Calculated properties

Li2SiSe3 (No. 9) | SevenNet-l3i5 (machine-learned potential) | conventional cell volume (24 atoms): 568.3 Å³
Ni2Si (Fm-3m) | PET-OMat-S (machine-learned potential) | volume of the conventional unit cell: 149.4 Å³ | number of formula units Z: 4 | volume per atom: 12.45 Å³
UCo4B (P6/mmm) | MACE-MPA-0 (machine-learned potential) | unit cell volume: 143.4 Å³ | number of formula units Z: 2
Sn4SrBa3O12 (No. 229) | DFT-PBE | conventional cell volume: 593.1 Å³ | number of formula units Z: 2
ZnCaSrN2 (No. 107) | MS1 | unit cell volume: 178.4 Å³ | number of formula units Z: 2
PdBaO3 (No. 12) | DFT (r2SCAN) | cell volume V: 298.8 Å³ | number of formula units Z: 4 | volume per atom: 14.94 Å³
Ru3Zr2SiTe (No. 160) | DFT (r2SCAN) | unit-cell volume (hexagonal axes, Z = 3): 364.1 Å³ | volume per atom: 17.34 Å³
SrAg2CuF8 (I-4) | DFT-PBEsol | cell volume V (Z = 2): 314.8 Å³ | volume per atom: 13.12 Å³
Sc2MgS4 (Fd-3m) | DFT (r2SCAN) | conventional cell volume (56 atoms): 1213 Å³ | volume per atom: 21.66 Å³
TlNaS2 (No. 122) | DFT (r2SCAN) | conventional cell volume (16 atoms): 446.6 Å³
BiLi (No. 123) | PET-MAD-S 1.6 (machine-learned potential) | volume of the conventional unit cell: 47.64 Å³ | number of atoms in the cell: 2
MoWS3Se (No. 8) | rev-vdW-DF2 | unit cell volume: 222.9 Å³ | number of formula units Z: 2